Within r2SCAN+rVV10, CdIn2SnAs4 in I-42m is found to have a root-mean-square displacement of Cd along one axis at 0 K of 0.046 Å, a root-mean-square displacement of In along one axis at 0 K of 0.042 Å, a root-mean-square displacement of Sn along one axis at 0 K of 0.039 Å and a root-mean-square displacement of As along one axis at 0 K of 0.043 Å.